DFT results

| Compound | Space group | Method | Result |
|---|---|---|---|
| orthorhombic Ge₇C | Amm2, #38 | DFT (LDA) | unit cell volume 334.8 Å³; number of formula units Z 2; volume per atom 20.93 Å³ |
| ScZr2NbC4 | Imma | PET-OMAD-S (machine-learned potential) | unit cell volume (Z = 4) 386.2 Å³ |
| kesterite CuAgZnSnS₄ | - | vdW-DF-cx | unit cell volume 344.8 Å³; number of atoms in the cell 16 |
| HfSnPt2S8 | C2/m | DFT (r2SCAN) | unit cell volume 521.6 Å³; number of formula units Z 2; volume per atom 21.73 Å³ |
| K2NiF4-type Sr₂SnO₄ | I4/mmm, #139 | CHGNet 0.3.0 (machine-learned potential) | unit cell volume (Z = 2) 215.0 Å³ |
| orthorhombic Nb₃W₄Mo | Cmm2, #35 | DFT-PBE | unit cell volume 268.1 Å³; number of formula units Z 2; volume per atom 16.76 Å³ |
| monoclinic La₂IrO₆ | P2₁/c, #14 | DFT (r2SCAN) | unit cell volume 264.1 Å³; number of formula units Z 2 |
| orthorhombic Mn₂Co₃Au₃ | Pmmm, #47 | MACE-MPA-0 (machine-learned potential) | unit cell volume 115.5 Å³; number of formula units Z 1; volume per atom 14.44 Å³ |
| orthorhombic TiSnS₄ | Cmmm, #65 | PET-OMat-S (machine-learned potential) | unit cell volume 262.5 Å³; number of formula units Z 2; volume per atom 21.87 Å³ |
| orthorhombic CaBeSe₂ | Fdd2, #43 | DFT (r2SCAN) | unit cell volume (32 atoms) 711.4 Å³ |
| trigonal Mg₂SnO₄ | P3̄m1, #164 | DFT-PBEsol | unit cell volume (Z = 2) 168.4 Å³ |
| tetragonal Tl₂CdSiS₄ | I4̄2m, #121 | DFT (r2SCAN) | unit cell volume 396.9 Å³; number of formula units Z 2; volume per atom 24.81 Å³ |
| tetragonal FrGaO₂ | I4̄2d, #122 | DFT (r2SCAN) | unit cell volume 296.5 Å³; number of formula units Z 4 |
| hexagonal ThCo₂ | P6/mmm, #191 | DFT (r2SCAN) | unit cell volume (Z = 1) 52.74 Å³ |
| orthorhombic NbWTi₂Te₈ | Pmm2, #25 | r2SCAN+rVV10 | unit cell volume 326.5 Å³; number of formula units Z 1 |
| cubic Mg₃BeTe₄ | P4̄3m, #215 | DFT (r2SCAN) | unit cell volume (8 atoms) 246.0 Å³; volume per atom 30.75 Å³ |
| hexagonal NaMgAs | P6̄m2, #187 | hybrid DFT (HSE06) | unit cell volume (Z = 1) 77.41 Å³ |
| Cd2Ta2O7 | C2/m | DFT-PBEsol | unit cell volume 337.9 Å³; number of formula units Z 2 |
| tetragonal SrMg₂As₂ | I4/mmm, #139 | DFT (r2SCAN) | unit cell volume 244.0 Å³; number of formula units Z 2 |
| monoclinic VP₂ | C2/m, #12 | hybrid DFT (HSE06) | unit cell volume 158.7 Å³; number of atoms in the cell 12; volume per atom 13.23 Å³ |
| TiMoGe2 | Imm2 | DFT-PBEsol | unit cell volume 120.4 Å³; number of atoms in the cell 8; volume per atom 15.05 Å³ |
| tetragonal Sc₂Ni₂Sn | P4/mbm, #127 | DFT-PBE | unit cell volume (10 atoms) 172.3 Å³ |
| monoclinic Nb₄P₄Se₃S | C2, #5 | DFT-PBEsol | unit cell volume 401.7 Å³; number of formula units Z 2; volume per atom 16.74 Å³ |
| orthorhombic YTe₃ | Cmcm, #63 | r2SCAN+rVV10 | unit cell volume (16 atoms) 482.2 Å³ |